Simulation summary

r2SCAN+rVV10 with HSE06 band edges predicts that a Sb-for-Sn substitution in kesterite Ag2ZnSnTe4 has a number of unpaired electrons (q = +1) of 0.00, a number of unpaired electrons (q = 0) of 1 and a number of unpaired electrons (q = -1) of 0.00. PBEsol gives Ni3InSn2 (P6/mmm) a ρ_0λ along c of 9.709 10⁻¹⁶ Ω m², a Poisson's ratio (Voigt–Reuss–Hill average) of 0.300, a polycrystalline longitudinal elastic wave velocity v_l of 4.860 km/s, a S-wave velocity of the polycrystalline material of 2.596 km/s and a Debye temperature from elastic constants of 337.2 K.